DFT results

LaCr3O6 (C2/m) by r2SCAN+U (remark: the crystal is unstable) => energy released on reaction with ice 0.70 eV per molecule
MgCr2O4 (Fd-3m) by r2SCAN+U => energy released on reaction with ice 0.06 eV per molecule